{"formula": "La2MgRh3Si4", "sg": "P-4m2", "xc": "r2SCAN", "La 5d projected DOS at the Fermi level (states/eV per La atom)": 0.66, "La 4f projected DOS at the Fermi level (states/eV per La atom)": 0.084, "Rh 4d projected DOS at the Fermi level (states/eV per Rh atom)": 0.62, "Si 3p projected DOS at the Fermi level (states/eV per Si atom)": 0.50}
{"formula": "tetragonal CuHg2GaSe4", "sg": "I-4, No. 82", "xc": "r2SCAN+rVV10", "Cu 3d projected DOS at the Fermi level (states/eV per Cu atom)": 0.010, "Hg 5d projected DOS at the Fermi level (states/eV per Hg atom)": 0.001, "Ga 4s projected DOS at the Fermi level (states/eV per Ga atom)": 0.00, "Ga 4p projected DOS at the Fermi level (states/eV per Ga atom)": 0.00, "Se 4p projected DOS at the Fermi level (states/eV per Se atom)": 0.004}
{"formula": "Mg4In15Sn", "sg": "P4/mmm", "xc": "r2SCAN", "In 5s projected DOS at the Fermi level (states/eV per In atom)": 0.12, "In 5p projected DOS at the Fermi level (states/eV per In atom)": 0.28, "Sn 5s projected DOS at the Fermi level (states/eV per Sn atom)": 0.087, "Sn 5p projected DOS at the Fermi level (states/eV per Sn atom)": 0.37}
{"formula": "orthorhombic Ag4Au3Zn", "sg": "Immm, No. 71", "xc": "r2SCAN", "Ag 4d projected DOS at the Fermi level (states/eV per Ag atom)": 0.042, "Au 5d projected DOS at the Fermi level (states/eV per Au atom)": 0.074, "Zn 3d projected DOS at the Fermi level (states/eV per Zn atom)": 0.004}
{"formula": "orthorhombic Na2CaZnBi2", "sg": "Pmc21, No. 26", "xc": "r2SCAN+rVV10", "Ca 3d projected DOS at the Fermi level (states/eV per Ca atom)": 0.001, "Zn 3d projected DOS at the Fermi level (states/eV per Zn atom)": 0.00, "Bi 6s projected DOS at the Fermi level (states/eV per Bi atom)": 0.00, "Bi 6p projected DOS at the Fermi level (states/eV per Bi atom)": 0.007}
{"formula": "hexagonal Zr4AsN3", "sg": "P63/mmc, No. 194", "xc": "r2SCAN", "Zr 4d projected DOS at the Fermi level (states/eV per Zr atom)": 0.29, "As 4s projected DOS at the Fermi level (states/eV per As atom)": 0.009, "As 4p projected DOS at the Fermi level (states/eV per As atom)": 0.085, "N 2p projected DOS at the Fermi level (states/eV per N atom)": 0.055}
{"formula": "tetragonal CaRhIrSi2", "sg": "I-4m2, No. 119", "xc": "r2SCAN", "Ca 3d projected DOS at the Fermi level (states/eV per Ca atom)": 0.22, "Rh 4d projected DOS at the Fermi level (states/eV per Rh atom)": 0.21, "Ir 5d projected DOS at the Fermi level (states/eV per Ir atom)": 0.23, "Si 3p projected DOS at the Fermi level (states/eV per Si atom)": 0.19}
{"formula": "La2Ag3ZnSn4", "sg": "P-4m2", "xc": "r2SCAN", "La 5d projected DOS at the Fermi level (states/eV per La atom)": 0.49, "La 4f projected DOS at the Fermi level (states/eV per La atom)": 0.084, "Ag 4d projected DOS at the Fermi level (states/eV per Ag atom)": 0.055, "Zn 3d projected DOS at the Fermi level (states/eV per Zn atom)": 0.007, "Sn 5s projected DOS at the Fermi level (states/eV per Sn atom)": 0.042, "Sn 5p projected DOS at the Fermi level (states/eV per Sn atom)": 0.28}
{"formula": "orthorhombic FeNi3Pt2", "sg": "Fmmm, No. 69", "xc": "r2SCAN", "Fe 3d projected DOS at the Fermi level (states/eV per Fe atom)": 0.52, "Ni 3d projected DOS at the Fermi level (states/eV per Ni atom)": 1.13, "Pt 5d projected DOS at the Fermi level (states/eV per Pt atom)": 0.61}
{"formula": "PrRhSn", "sg": "P-62m", "xc": "r2SCAN", "Pr 5d projected DOS at the Fermi level (states/eV per Pr atom)": 0.84, "Rh 4d projected DOS at the Fermi level (states/eV per Rh atom)": 0.62, "Sn 5s projected DOS at the Fermi level (states/eV per Sn atom)": 0.023, "Sn 5p projected DOS at the Fermi level (states/eV per Sn atom)": 0.72}
{"formula": "monoclinic Ca8Ni2Zn", "sg": "Cm, No. 8", "xc": "r2SCAN", "Ca 3d projected DOS at the Fermi level (states/eV per Ca atom)": 0.56, "Ni 3d projected DOS at the Fermi level (states/eV per Ni atom)": 0.27, "Zn 3d projected DOS at the Fermi level (states/eV per Zn atom)": 0.004}
{"formula": "hexagonal V4ZnAsN2", "sg": "P-6m2, No. 187", "xc": "r2SCAN", "V 3d projected DOS at the Fermi level (states/eV per V atom)": 0.98, "Zn 3d projected DOS at the Fermi level (states/eV per Zn atom)": 0.013, "As 4s projected DOS at the Fermi level (states/eV per As atom)": 0.024, "As 4p projected DOS at the Fermi level (states/eV per As atom)": 0.091, "N 2p projected DOS at the Fermi level (states/eV per N atom)": 0.063}
{"formula": "orthorhombic Ba3Mg8Zn3", "sg": "Immm, No. 71", "xc": "r2SCAN", "Ba 5d projected DOS at the Fermi level (states/eV per Ba atom)": 1.11, "Zn 3d projected DOS at the Fermi level (states/eV per Zn atom)": 0.003}
{"formula": "cubic V2MnIr", "sg": "F-43m, No. 216", "xc": "r2SCAN", "V 3d projected DOS at the Fermi level (states/eV per V atom)": 0.076, "Mn 3d projected DOS at the Fermi level (states/eV per Mn atom)": 0.051, "Ir 5d projected DOS at the Fermi level (states/eV per Ir atom)": 0.022}
{"formula": "orthorhombic ScZr2NiIr2Al3", "sg": "Amm2, No. 38", "xc": "r2SCAN", "Sc 3d projected DOS at the Fermi level (states/eV per Sc atom)": 0.69, "Zr 4d projected DOS at the Fermi level (states/eV per Zr atom)": 0.66, "Ni 3d projected DOS at the Fermi level (states/eV per Ni atom)": 0.42, "Ir 5d projected DOS at the Fermi level (states/eV per Ir atom)": 0.40, "Al 3p projected DOS at the Fermi level (states/eV per Al atom)": 0.47}
{"formula": "YPtAg2", "sg": "I4/mmm", "xc": "r2SCAN", "Y 4d projected DOS at the Fermi level (states/eV per Y atom)": 0.38, "Pt 5d projected DOS at the Fermi level (states/eV per Pt atom)": 0.10, "Ag 4d projected DOS at the Fermi level (states/eV per Ag atom)": 0.042}
{"formula": "cubic Laves phase HfZn2", "xc": "r2SCAN", "Hf 5d projected DOS at the Fermi level (states/eV per Hf atom)": 0.84, "Zn 3d projected DOS at the Fermi level (states/eV per Zn atom)": 0.015}
{"formula": "Rh2PdSi", "sg": "P4/mmm", "xc": "r2SCAN", "Rh 4d projected DOS at the Fermi level (states/eV per Rh atom)": 0.86, "Pd 4d projected DOS at the Fermi level (states/eV per Pd atom)": 0.83, "Si 3p projected DOS at the Fermi level (states/eV per Si atom)": 0.11}
{"formula": "monoclinic SrGaSn2", "sg": "C2/c, No. 15", "xc": "r2SCAN", "Sr 4d projected DOS at the Fermi level (states/eV per Sr atom)": 0.31, "Ga 4s projected DOS at the Fermi level (states/eV per Ga atom)": 0.056, "Ga 4p projected DOS at the Fermi level (states/eV per Ga atom)": 0.28, "Sn 5s projected DOS at the Fermi level (states/eV per Sn atom)": 0.063, "Sn 5p projected DOS at the Fermi level (states/eV per Sn atom)": 0.46}
{"formula": "tetragonal MnFeNi6", "sg": "P4/mmm, No. 123", "xc": "r2SCAN", "Mn 3d projected DOS at the Fermi level (states/eV per Mn atom)": 0.13, "Fe 3d projected DOS at the Fermi level (states/eV per Fe atom)": 0.13, "Ni 3d projected DOS at the Fermi level (states/eV per Ni atom)": 0.41}
{"formula": "VMnGa", "sg": "P63/mmc", "xc": "r2SCAN", "V 3d projected DOS at the Fermi level (states/eV per V atom)": 0.95, "Mn 3d projected DOS at the Fermi level (states/eV per Mn atom)": 0.41, "Ga 4s projected DOS at the Fermi level (states/eV per Ga atom)": 0.026, "Ga 4p projected DOS at the Fermi level (states/eV per Ga atom)": 0.22}
{"formula": "tetragonal Ba2Pt4AgZn3", "sg": "P-4m2, No. 115", "xc": "r2SCAN", "Ba 5d projected DOS at the Fermi level (states/eV per Ba atom)": 0.20, "Pt 5d projected DOS at the Fermi level (states/eV per Pt atom)": 0.13, "Ag 4d projected DOS at the Fermi level (states/eV per Ag atom)": 0.034, "Zn 3d projected DOS at the Fermi level (states/eV per Zn atom)": 0.006}
{"formula": "cubic ZrNiPdZn", "sg": "F-43m, No. 216", "xc": "r2SCAN", "Zr 4d projected DOS at the Fermi level (states/eV per Zr atom)": 0.87, "Ni 3d projected DOS at the Fermi level (states/eV per Ni atom)": 0.65, "Pd 4d projected DOS at the Fermi level (states/eV per Pd atom)": 0.24, "Zn 3d projected DOS at the Fermi level (states/eV per Zn atom)": 0.008}
{"formula": "orthorhombic CaLaCu10", "sg": "Pmmm, No. 47", "xc": "r2SCAN", "Ca 3d projected DOS at the Fermi level (states/eV per Ca atom)": 0.42, "La 5d projected DOS at the Fermi level (states/eV per La atom)": 1.16, "La 4f projected DOS at the Fermi level (states/eV per La atom)": 0.081, "Cu 3d projected DOS at the Fermi level (states/eV per Cu atom)": 0.12}